Compound  Space group  Method  Result
Pd₃Sc₅  P6₃/mcm  r2SCAN  states at the Fermi level per eV per atom of its element (Sc 3d) 0.99; states at the Fermi level per eV per atom of its element (Pd 4d) 0.12
La5GaBi2  Pbam  r²SCAN+rVV10  states at the Fermi level per eV per atom of its element (La 5d) 1.06; states at the Fermi level per eV per atom of its element (La 4f) 0.083; states at the Fermi level per eV per atom of its element (Ga 4s) 0.030; states at the Fermi level per eV per atom of its element (Ga 4p) 0.27; states at the Fermi level per eV per atom of its element (Bi 6s) 0.006; states at the Fermi level per eV per atom of its element (Bi 6p) 0.083
Ga₃Cu₂Pd  Pmc2₁  r2SCAN  states at the Fermi level per eV per atom of its element (Pd 4d) 0.18; states at the Fermi level per eV per atom of its element (Cu 3d) 0.072; states at the Fermi level per eV per atom of its element (Ga 4s) 0.071; states at the Fermi level per eV per atom of its element (Ga 4p) 0.24
SnZn₂Au₂  P4/mbm  r2SCAN  states at the Fermi level per eV per atom of its element (Au 5d) 0.079; states at the Fermi level per eV per atom of its element (Zn 3d) 0.007; states at the Fermi level per eV per atom of its element (Sn 5s) 0.068; states at the Fermi level per eV per atom of its element (Sn 5p) 0.51
Au₃CaGe  I4mm  r2SCAN  states at the Fermi level per eV per atom of its element (Ca 3d) 0.30; states at the Fermi level per eV per atom of its element (Au 5d) 0.10; states at the Fermi level per eV per atom of its element (Ge 4s) 0.062; states at the Fermi level per eV per atom of its element (Ge 4p) 0.60
Fe₂B  Fddd  r2SCAN  states at the Fermi level per eV per atom of its element (Fe 3d) 0.68; states at the Fermi level per eV per atom of its element (B 2p) 0.14
Zn₅Pt₂Ir  I4/mmm  r2SCAN  states at the Fermi level per eV per atom of its element (Ir 5d) 0.51; states at the Fermi level per eV per atom of its element (Pt 5d) 0.23; states at the Fermi level per eV per atom of its element (Zn 3d) 0.010
Zn₂Sc  P6̄2m  r2SCAN  states at the Fermi level per eV per atom of its element (Sc 3d) 0.80; states at the Fermi level per eV per atom of its element (Zn 3d) 0.008
La₄GeTeS₂  P2/m  r²SCAN+rVV10  states at the Fermi level per eV per atom of its element (La 5d) 0.55; states at the Fermi level per eV per atom of its element (La 4f) 0.099; states at the Fermi level per eV per atom of its element (Ge 4s) 0.001; states at the Fermi level per eV per atom of its element (Ge 4p) 0.17; states at the Fermi level per eV per atom of its element (Te 5s) 0.001; states at the Fermi level per eV per atom of its element (Te 5p) 0.064
Ba5ScTi4O15  Cm  r2SCAN  states at the Fermi level per eV per atom of its element (Ba 5d) 0.024; states at the Fermi level per eV per atom of its element (Sc 3d) 0.015; states at the Fermi level per eV per atom of its element (Ti 3d) 0.007; states at the Fermi level per eV per atom of its element (O 2p) 0.44
PdY₂N₂  I4/mmm  r2SCAN  states at the Fermi level per eV per atom of its element (Y 4d) 0.009; states at the Fermi level per eV per atom of its element (Pd 4d) 0.019; states at the Fermi level per eV per atom of its element (N 2p) 0.006
IrVTi₂  P4/mmm  r2SCAN  states at the Fermi level per eV per atom of its element (Ti 3d) 0.71; states at the Fermi level per eV per atom of its element (V 3d) 0.78; states at the Fermi level per eV per atom of its element (Ir 5d) 0.22